Crystal	Space group	Functional	Result
MgSc₂GeO₆	No. 146	r2SCAN meta-GGA	conventional cell volume (hexagonal axes, Z = 3) 318.9 Å³; volume per atom 10.63 Å³
La5Si3	I4/mcm	r2SCAN meta-GGA	unit cell volume (Z = 4) 903.0 Å³
shandite-type Ni₃In₂Se₂	-	r2SCAN meta-GGA	cell volume (hexagonal axes, 21 atoms) 360.1 Å³
Mg6ZnIn2	P-62m	DFT (PBEsol)	unit cell volume 191.5 Å³; number of atoms in the cell 9
La₂CoSi	No. 160	HSE06 hybrid DFT	unit cell volume (hexagonal axes, Z = 3) 346.7 Å³
MoWS₄	No. 187	PBE+D3(BJ)	unit cell volume 104.0 Å³; number of formula units Z 1
In₃GaAsSb₃	No. 160	DFT (PBEsol)	volume of the conventional unit cell (hexagonal axes) 756.3 Å³; number of formula units Z 3
V₂Pd₃Au₃	No. 69	DFT (PBEsol)	conventional cell volume 488.5 Å³; number of formula units Z 4
MgIn2Se4	R-3m	PET-OMAD-S+D3(BJ) (machine-learned potential)	cell volume V (hexagonal axes, 21 atoms) 540.5 Å³; volume per atom 25.74 Å³
Pd₄Cd₂Ag₃	No. 71	DFT (PBEsol)	volume of the conventional unit cell (18 atoms) 290.2 Å³
BaSrYSbO₆	No. 216	r2SCAN meta-GGA	conventional cell volume 586.8 Å³; number of formula units Z 4; volume per atom 14.67 Å³
YbCl2	Pbca	vdW-DF3-opt2	unit-cell volume 585.4 Å³; number of formula units Z 8
ordered Na₀.₅Li₁.₅SrSe₂	No. 8	HSE06 hybrid DFT	volume of the conventional unit cell (20 atoms) 488.5 Å³; volume per atom 24.42 Å³
Mn2NiGe2	Pnma	r2SCAN meta-GGA	conventional cell volume (20 atoms) 289.0 Å³; volume per atom 14.45 Å³
CaMg2Sb2	Fdd2	r2SCAN+rVV10	unit-cell volume 1204 Å³; number of atoms in the cell 40
RuPtCuAl3	Pmm2	DFT (PBEsol)	unit cell volume 97.41 Å³; number of formula units Z 1
Au3Cu3Sn2	Pmm2	DFT (PBEsol)	unit-cell volume 132.5 Å³; number of formula units Z 1; volume per atom 16.56 Å³
Zr5NbN6	P-3m1	DFT (PBE)	unit cell volume 142.7 Å³; number of atoms in the cell 12
Cr₂ZnN	No. 63	r2SCAN meta-GGA	unit-cell volume 169.3 Å³; number of atoms in the cell 16
Ag₃In₂	No. 70	DFT (PBEsol)	conventional cell volume (Z = 8) 774.4 Å³
Ni₄Al	No. 74	r2SCAN meta-GGA	volume of the unit cell 220.2 Å³; number of formula units Z 4
Cs3RbMg4Bi4	I4mm	HSE06 hybrid DFT	volume of the conventional unit cell (24 atoms) 918.2 Å³
Tb2Mn12Si7	P-6	DFT (PBE)	volume of the conventional unit cell 290.0 Å³; number of atoms in the cell 21
BaAgO₂	No. 123	r2SCAN meta-GGA	cell volume V 66.96 Å³; number of atoms in the cell 4